First-principles data

crystal, symmetry, system, functional, remark, result
Cu4AuZr, F-43m, -1.6% (111) biaxial strain, EAM (force field), -, total energy per atom referenced to zero strain 5.437 meV/atom; direction-averaged in-plane stress σ_ip (positive for tension) -4.045 GPa
magnesium ferrite (MgFe2O4), Cmcm, "(0 0 1) slab, terminated by MgO over O, from the bulk band edges", hybrid DFT (HSE06), -, valence band maximum below the vacuum level 7.16 eV
CoMgBr4, C2/m, -, r2SCAN+U+rVV10, -, E_form -1.19 eV atom⁻¹
AuCu2Rh, P4/mmm, -, DFT (r2SCAN), -, K_0 181 GPa
SnInCa, P6_3/mmc, (11-24) slab, DFT (PBEsol), -, γ_surf 0.67 J/m^2
Bi2Ag2S3Cl2, P-1, -, DFT (r2SCAN), -, average atomic basin volume of silver from Bader analysis 19.5 Å³; average atomic basin volume of bismuth from Bader analysis 23.8 Å³; average atomic basin volume of sulfur from Bader analysis 24.5 Å³; average atomic basin volume of chlorine from Bader analysis 29.7 Å³
NiLaSiN, P4/nmm, "(1 0 0) slab, 7.6 Å thick layer", DFT (r2SCAN), -, γ_surf 1.60 J/m^2
Sn3Pd3Mg2, P6_3/mcm, -, DFT (r2SCAN), -, E_form -0.46 eV atom⁻¹
monoclinic zirconia, P2_1/c, titanium on the zirconium site adjacent to a zirconium vacancy defect, hybrid DFT (HSE06), the host may rearrange around Ti_Zr–v_Zr(0); Ti_Zr–v_Zr can rearrange into a lower defect; the host may rearrange around v_Zr(0); v_Zr can rearrange into a lower defect, "E_bind (Ti_Zr^× + Vac_Zr^× → (Ti_Zr–Vac_Zr)^×, positive = bound) 0.44 eV"
strontium peroxide (SrO2), I4/mmm, -, DFT-LDA, -, calculated E_gap 2.69 eV
C13H14Cl2CoN2, P2_1/m, -, r2SCAN+rVV10 shifted to the HSE06 gap, -, "refractive index at 589 nm in a direction 38° from the a axis 1.64; real part of the refractive index for E ∥ b at 589 nm 1.76; refractive index (589 nm, 40° from c) 1.80"
Dy2Rh12As7, P-3, -, "r2SCAN, from the Fermi surface", -, ⟨ħω_p⟩ 2.21 eV